Q: What does r²SCAN+rVV10 give for Fe2SBr2 (C2/m)?
A: The ρ_calc is 4.58 g/cm3, the energy relative to the most stable decomposition products is 41 meV per atom, the cohesive energy (E_coh) is 3.77 eV/atom and the DOS(E_F) is 0.34 per eV per atom.

Q: What does r²SCAN+rVV10 give for Ti₂KOTe₂ (P4/mmm, tetragonal)?
A: The ρ_calc is 4.84 g/cm3, the energy relative to the most stable decomposition products is -36 meV per atom, the cohesive energy (E_coh) is 4.79 eV/atom and the DOS(E_F) is 0.25 per eV per atom.

Q: What does r²SCAN+rVV10 give for InGa2AlSb4 (P-42m)?
A: The ρ_calc is 5.29 g/cm3, the energy relative to the most stable decomposition products is 15 meV per atom and the cohesive energy (E_coh) is 3.15 eV/atom.

Q: What does r²SCAN+rVV10 give for C₄H₈Cl₃MnN (Cmc2₁, orthorhombic)?
A: The ρ_calc is 1.94 g/cm3.

Task: estimate the r²SCAN+rVV10 result for ReHgCl₆ (P-31c, trigonal).
Answer: ρ_calc 4.80 g/cm3, energy relative to the most stable decomposition products -17 meV per atom and cohesive energy (E_coh) 2.97 eV/atom

Q: What does r²SCAN give for Y₁₅WO₃₂ (Cm, monoclinic)?
A: The ρ_calc is 5.48 g/cm3, the energy relative to the most stable decomposition products is 121 meV per atom and the cohesive energy (E_coh) is 6.48 eV/atom.

Task: estimate the r²SCAN result for Gd2Ni2Al (Immm).
Answer: ρ_calc 8.02 g/cm3, energy relative to the most stable decomposition products -12 meV per atom, cohesive energy (E_coh) 4.64 eV/atom and DOS(E_F) 0.72 per eV per atom

Q: What does r²SCAN+rVV10 give for amorphous Ga38Sn33In29 oxide (remark: a learned potential made the glass)?
A: The density d is 6.22 g/cm3.

Q: What does r²SCAN give for AlGaFe₄Ti₂ (P4/mmm, tetragonal)?
A: The ρ_calc is 6.98 g/cm3.

Task: estimate the r²SCAN result for SiC (P-3m1, trigonal).
Answer: ρ_calc 3.12 g/cm3, energy relative to the most stable decomposition products 202 meV per atom and cohesive energy (E_coh) 6.24 eV/atom
Measurements on SiC (hexagonal, P63mc) find a density of 3.21 g/cm³ (293 K). Measurements on SiC (phase not stated) find a cohesive energy of 295 kcal/mol (four-coordinate structure).

Task: estimate the r²SCAN+U result for Ba2GdCu3O7 (Pmmm).
Answer: ρ_calc 6.97 g/cm3, energy relative to the most stable decomposition products 9 meV per atom and DOS(E_F) 0.29 per eV per atom

Q: What does r²SCAN+rVV10 give for amorphous Si₀.₈₇Ge₀.₁₃O₂ (remark: a learned potential made the glass)?
A: The volumetric mass density is 2.443 g/cm3, the Young's modulus E is 62.138 GPa, the average cation CN is 4.005, the average bond length d_avg is 1.636 Å and the formation energy per atom (E_form) is -2.805 eV/atom.

Task: estimate the r²SCAN result for ZnMg₄Ca (Pmma, orthorhombic).
Answer: ρ_calc 2.34 g/cm3, energy relative to the most stable decomposition products 12 meV per atom, cohesive energy (E_coh) 1.84 eV/atom and DOS(E_F) 0.43 per eV per atom

Task: estimate the r²SCAN result for CuPd₆Ni (P4/mmm, tetragonal).
Answer: ρ_calc 11.2 g/cm3

Task: estimate the r²SCAN+rVV10 result for amorphous Sn70Ge30 oxide (remark: a learned potential made the glass).
Answer: density d 5.85 g/cm3

Task: estimate the r²SCAN result for WGe (P4/nmm).
Answer: ρ_calc 14.00 g/cm3, cohesive energy (E_coh) 5.81 eV/atom and DOS(E_F) 0.155 per eV per atom